First-principles data

r²SCAN predicts that Cu₈Ga (No. 139) has a nearest neighbours (Cu–Cu) of 2.52 Å and a nearest neighbours (Cu–Ga) of 2.56 Å.